Calculated properties

When Er2CoAl3 (space group P63/mmc, hexagonal) is calculated with PBE, the cell volume V is 220.9 Å³, the number of atoms in the cell is 12 and the volume per atom is 18.41 Å³.

When sodium aurate (space group Cmcm, orthorhombic) is calculated with r2SCAN, the volume of the unit cell is 233.1 Å³ and the number of atoms in the cell is 16.

When Rb2LiTbCl6 (space group Fm-3m, cubic) is calculated with r2SCAN, the unit cell volume is 1113 Å³ and the number of atoms in the cell is 40.

We ran r2SCAN+rVV10 on InGe2SbTe6 (space group R3, rhombohedral) and found that its unit cell volume (hexagonal axes, 30 atoms) is 963.3 Å³.

We ran r2SCAN+U on TiNb3O2Cl7 (space group C2/c, monoclinic) and found that its conventional cell volume is 2399 Å³ and its number of atoms in the cell is 104.

We ran r2SCAN on Ta4CoRu2Os (space group I4/mmm, tetragonal) and found that its unit cell volume is 249.0 Å³ and its number of formula units Z is 2.

We ran r2SCAN+rVV10 on Bi2SnTe5 (space group R-3m, rhombohedral) and found that its cell volume V (hexagonal axes) is 808.1 Å³, its number of formula units Z is 3 and its volume per atom is 33.67 Å³.

When vacancy-ordered double perovskite cesium tin(IV) chloride (space group Fm-3m, cubic) is calculated with PET-OMat-S (machine-learned potential), the volume of the unit cell (Z = 4) is 1244 Å³ and the volume per atom is 34.57 Å³.

When Ti5Te4 (space group I4/m, tetragonal) is calculated with PBEsol, the cell volume V is 371.7 Å³, the number of formula units Z is 2 and the volume per atom is 20.65 Å³.

When ThAuPo (space group P4/nmm, tetragonal) is calculated with r2SCAN, the unit cell volume is 174.9 Å³, the number of formula units Z is 2 and the volume per atom is 29.15 Å³.

When MgCd4S3Se2 (space group Cm, monoclinic) is calculated with PET-OMAD-S (machine-learned potential), the unit cell volume is 513.2 Å³ and the number of formula units Z is 2.

When Ta2MoAu (space group Fm-3m, cubic) is calculated with HSE06, the cell volume V is 274.0 Å³ and the number of atoms in the cell is 16.

We ran r2SCAN on LaGa2Si2 (space group P-3m1, trigonal) and found that its unit cell volume is 109.0 Å³, its number of formula units Z is 1 and its volume per atom is 21.80 Å³.

We ran PBEsol on MgSc2Fe (space group P4/mmm, tetragonal) and found that its unit cell volume is 75.15 Å³ and its number of atoms in the cell is 4.

We ran PET-MAD-S 1.6 (machine-learned potential) on Hg2In (space group I4/mmm, tetragonal) and found that its unit cell volume is 155.7 Å³ and its number of atoms in the cell is 6.

When V3RhH (space group Ama2, orthorhombic) is calculated with r2SCAN+rVV10, the unit cell volume is 222.2 Å³ and the number of formula units Z is 4.